Simulation summary

- MnP-type NiSi [Pnma]: r2SCAN net moment 0.00 μB per formula unit
- PbFeBa₂O₆ [Fm3̄m]: TM (remark: not the ground state) net magnetic moment per formula unit 3.44 μB
- AlPt₄Eu₂Si₃ [P4̄m2]: r2SCAN net moment per formula unit 0.00 μB
- Nd3Tb3CrBiTe [P-6]: PBEsol (remark: 4f moments left out) magnetic moment 0.00 μB per formula unit
- Ba6CuAg [P-31c]: r2SCAN magnetic moment per formula unit 0.00 μB
- PdCaH [Cmcm]: r2SCAN total spin moment 0.00 μB per formula unit
- PdMgLiSb [F4̄3m]: r2SCAN magnetic moment 0.00 μB per formula unit
- Mn3Si2 [R-3m]: LDA (remark: another spin order may be lower) net moment per formula unit 3.91 μB